1. Ta₂V₃Mo₃ [Immm]: r²SCAN average Bader volume of Ta 16.8 Å³, average Bader volume of V 11.3 Å³, average Bader volume of Mo 18.2 Å³
2. cubic Tl₂O₃: r²SCAN ratio of absorption cross-section to particle volume for a small sphere suspended in water at wavelengths of 400 to 700 nm 8.4 μm²/μm³, ratio of absorption cross-section to particle volume for a small sphere suspended in water at wavelengths of 700 to 1350 nm 3.2 μm²/μm³
3. La₃AgZn₂ [P4/mmm]: r²SCAN EFG tensor eigenvalue Vzz for Ag -1.31 ×10²¹ V/m², EFG asymmetry parameter η at the Ag site 0.00, EFG tensor eigenvalue Vzz for Zn 0.71 ×10²¹ V/m², EFG asymmetry parameter η at the Zn site 0.00, unsigned quadrupole coupling constant (QCC) of Zn 2.08 MHz, max. NQR freq. (Zn) 0.624 MHz
4. TaNb₂W₅ [Cmmm]: GGA-PBEsol average DOS within approximately ±0.4 eV of the Fermi level 0.513 states/eV per atom, energy relative to the ordered I4/mmm structure -5.712 meV atom⁻¹
5. V₃WIr₄ [Cmmm]: r²SCAN ε2^inter(0.5 eV) 78, ε2^inter(0.75 eV) 53, ε2^inter(1 eV) 39, ε2^inter(1.25 eV) 30, ε2^inter(1.5 eV) 27, ε2^inter(2 eV) 36
6. Li₃Al(BO₃)₂ [P-1]: r²SCAN shifted to the HSE06 gap refractive index in the long-wavelength limit 1.57, optical permittivity ε_opt 2.47, index of refraction n for 589 nm light 1.58, zero-frequency electronic birefringence Δn(0) 0.064, optical anisotropy Δn (589 nm) 0.066, Vd 76
7. Rb2HgH4 [Pnma], (001) surface: r²SCAN surface formation energy 0.19 J m⁻²
8. AgRuO₄ [I4₁/a], (101) slab, O-terminated, with O, Ru, O, O and Ag beneath: r²SCAN isotropic part of the surface stress tensor (positive for tension) -0.2 N/m
9. ZrNbCr [Imma]: r²SCAN + spin-orbit coupling orbital magnetic moment of chromium with spins along c -0.030 μB, μ_orb of Cr (spins ∥ b) -0.033 μB
10. MnCoPt₂ [P4/mmm]: r²SCAN + spin-orbit coupling μ_orb of Co (spins ∥ [110]) 0.056 μB, orbital magnetic moment of cobalt with spins along c 0.081 μB
11. HfIr₂Cu [P4/mmm]: r²SCAN minimum Hf–Ir interatomic distance 2.73 Å, minimum Ir–Cu interatomic distance 2.73 Å
12. Fe₆In₇GaO₂₁ [P2₁/m]: r²SCAN+U magnetization M 0.00 μB/atom